First-principles data

Crystal & Space group & Functional & Incompressibility [GPa] \\
\hline
monoclinic RbAgZrSeS$_{2}$ & P2$_{1}$/m & DFT (r2SCAN) & 35 \\